r2SCAN gives lithium strontium phosphide (LiSrP) [P63/mmc, no. 194] a Sr quadrupolar coupling magnitude of 12.1 MHz, a highest NQR transition frequency for Sr of 2.02 MHz, a main component Vzz of the EFG tensor at P of 1.36 ×10²¹ V/m² and a (Vxx − Vyy)/Vzz at the P site of 0.00.
HSE06 gives MgSn2ZnSe4 [P-42m] a ΔEf of -0.55 eV atom⁻¹.
r²SCAN with HSE06's shift predicts that amorphous Sn-Zn-Zr-O (cation ratio Sn:Zn:Zr = 63:32:5) (remark: a learned potential made the glass) has a refractive index at 633 nm of 2.063.
r²SCAN+U gives Sr4Fe4O11 [Cmmm] (at 300 K) a lattice contribution to the thermal conductivity along a within one grain of size 100 nm of 2.8 W m⁻¹ K⁻¹, a lattice thermal conductivity κL of an individual 100 nm crystallite along the b axis of 2.8 W m⁻¹ K⁻¹ and a lattice contribution to the thermal conductivity along c within one grain of size 100 nm of 2.9 W m⁻¹ K⁻¹.
r2SCAN predicts that a neutral N vacancy in Sr5Co2N4 [P4/ncc] (N-rich) has a defect formation energy of 2.66 eV.
DD-RSH-CAM predicts that H_i in barium hexafluorostannate [R-3, no. 148] has a (+/-) defect level above the top of the valence band of 8.99 eV and a (+/-) defect level below the bottom of the conduction band of 2.80 eV.
r2SCAN predicts that C15 TaCo2 [Fd-3m, no. 227] has a main component Vzz of the EFG tensor at Ta of 0.00 ×10²¹ V/m², a main component Vzz of the EFG tensor at Co of -3.67 ×10²¹ V/m², a (Vxx − Vyy)/Vzz at the Co site of 0.00, a Co quadrupolar coupling magnitude of 37.2 MHz and a highest NQR transition frequency for Co of 7.98 MHz.
r²SCAN+U predicts that magnesium nickel oxide (Mg4NiO5) [C2/m, no. 12] has an rms displacement u_rms of O along [100] at T = 298 K of 0.063 Å, an rms displacement u_rms of O along [010] at T = 298 K of 0.063 Å and an rms displacement of O along c at 298 K of 0.063 Å.
r²SCAN+SOC predicts that CrSbS2 [R-3m] has a magnetic anisotropy constant K of -0.27 MJ/m³ and a magnetocrystalline anisotropy (MCA) of -0.14 meV per magnetic atom.
r2SCAN predicts that iron cobalt germanide (FeCoGe4) [I4/mcm, no. 140] has a Fe 3d orbital occupancy per atom of 6.9, a Fe 3d-band center vs. EF (occupied states) of -2.51 eV, a Co 3d orbital occupancy per atom of 8.0, a Co 3d-band center vs. EF (occupied states) of -2.16 eV, a Ge 4s orbital occupancy per atom of 1.5 and a Ge 4s-band center vs. EF (occupied states) of -8.70 eV.
r²SCAN+rVV10 gives P-3m1 TiSe2(0001) on P-4m2 HgCdTe2(112) [zincblende (110)] (remark: this method failed a lab check: work of separation) a work of interfacial separation of 0.21 J/m2.
HISS+SOC predicts that ordered HfS1.25Te0.75 [Pm, no. 6] (remark: doubtful) has a calculated E_gap of 0.42 eV.
r2SCAN gives sodium manganese titanium sulfide (NaMnTiS4) [P2/m, no. 10] a DOS(EF) of 0.18 per eV per atom.
r2SCAN predicts that monoclinic NiCo2Se4 [C2/m] has a DOS within ~0.2 eV of EF of 0.549 states/eV per atom.
HSE06 gives strontium indium titanium oxide (Sr3InTi2O9) [P-3m1, no. 164] a calculated spin-resolved band gap (one channel) of 4.75 eV.
r2SCAN gives CuBS2 [P21, no. 4] an energy separation ΔE to the next valence band of 0.03 eV.